crystal	symmetry	theory	volume of the unit cell (11 atoms) [Å³]	volume per atom [Å³]
tetragonal As4 Fe4 Na3	P4mm, no. 99	r2SCAN	221.3	20.12